{"compound": "AgNbBr6", "space_group": "R-3", "method": "r2SCAN+rVV10", "formation energy from the elements [eV/atom]": -0.85}
{"compound": "NbBr2F", "space_group": "C2/m", "method": "rev-vdW-DF2", "formation energy from the elements [eV/atom]": -1.57}
{"compound": "CuGeP2", "space_group": "I-42d", "method": "PET-OMAD-S (machine-learned potential)", "formation energy from the elements [eV/atom]": -0.05}
{"compound": "SnSO4", "space_group": "Pnma", "method": "HSE", "formation energy from the elements [eV/atom]": -1.40, "lab value": "formation enthalpy -887 kJ/mol (298.15 K)"}
{"compound": "Pd2AuHg", "space_group": "I4/mmm", "method": "r²SCAN", "formation energy from the elements [eV/atom]": -0.21}
{"compound": "CsCd2", "space_group": "I4/mmm", "method": "r²SCAN", "formation energy from the elements [eV/atom]": -0.04}
{"compound": "YAlNAs", "space_group": "P3m1", "method": "r²SCAN", "formation energy from the elements [eV/atom]": -1.32}
{"compound": "Ag2CuPSe4", "space_group": "Pmn21", "method": "r²SCAN", "formation energy from the elements [eV/atom]": -0.16}
{"compound": "TlInSe2", "space_group": "P2/m", "method": "r2SCAN+rVV10", "formation energy from the elements [eV/atom]": -0.63}
{"compound": "skutterudite CoAs3", "space_group": "Im-3", "method": "r²SCAN", "formation energy from the elements [eV/atom]": -0.28}
{"compound": "TlCrS2", "space_group": "R3m", "method": "r2SCAN+rVV10", "formation energy from the elements [eV/atom]": -0.85}
{"compound": "HgMn2O4", "space_group": "I41/amd", "method": "r2SCAN+U", "formation energy from the elements [eV/atom]": -1.56}
{"compound": "CrAsO4", "space_group": "P2_1/c", "method": "r²SCAN", "formation energy from the elements [eV/atom]": -1.79, "lab value": "CrAsO4 (phase not stated): formation enthalpy -1.8347 eV/atom (298.15 K)"}
{"compound": "FeNiB2", "space_group": "Pmc2_1", "method": "MACE-MPA-0 (machine-learned potential)", "formation energy from the elements [eV/atom]": -0.27}
{"compound": "Cs2PdBr6", "space_group": "P-3m1", "method": "optB86b-vdW", "formation energy from the elements [eV/atom]": -1.03}
{"compound": "cubic perovskite KMgH3", "method": "r²SCAN", "formation energy from the elements [eV/atom]": -0.36}
{"compound": "Rb2NiPdF6", "space_group": "P4/mmm", "method": "r2SCAN+U", "formation energy from the elements [eV/atom]": -2.39}
{"compound": "LiCu2Zn2Ga", "space_group": "P-3m1", "method": "r²SCAN", "formation energy from the elements [eV/atom]": -0.16}
{"compound": "CaMnN2", "space_group": "R-3m", "method": "HSE", "formation energy from the elements [eV/atom]": -0.54}
{"compound": "Co3O4", "space_group": "C2/m", "method": "r2SCAN+U+rVV10", "formation energy from the elements [eV/atom]": -1.03, "lab value": "Co3O4 (cubic, Fd-3m): formation enthalpy -910 kJ/mol, or -1.347 eV/atom (298 K)"}
{"compound": "TiWPtCu", "space_group": "P4mm", "method": "r²SCAN", "formation energy from the elements [eV/atom]": -0.18}
{"compound": "CaPt3Be2", "space_group": "P6/mmm", "method": "r²SCAN", "formation energy from the elements [eV/atom]": -0.93}
{"compound": "CaAuN", "space_group": "P42/mmc", "method": "r²SCAN", "formation energy from the elements [eV/atom]": -0.49}
{"compound": "HfGa2", "space_group": "P6/mmm", "method": "PET-MAD-S 1.6 (machine-learned potential)", "remark": "doubtful: it relaxed to a cell whose proportions differ from the given one's by over 8%", "formation energy from the elements [eV/atom]": -0.35}